Simulation summary

Crystal, Symmetry, Case, Functional, Remark, Result
Tl2P2S6, "Immm, orthorhombic", electron transport, HSE06 + spin-orbit coupling, -, Seebeck coefficient S at T = 300 K and doping concentration 1e+18 cm⁻³ -601 μV/K; Seebeck coefficient S at T = 300 K and doping concentration 1e+19 cm⁻³ -404 μV/K; Seebeck coefficient S at T = 300 K and doping concentration 1e+20 cm⁻³ -216 μV/K; Seebeck coefficient S at T = 300 K and doping concentration 1e+21 cm⁻³ -67 μV/K
CoPdCu2In, "P3m1, trigonal", -, PBEsol, not the ground state; without LO-TO splitting, highest optical phonon frequency at Γ 266 cm^-1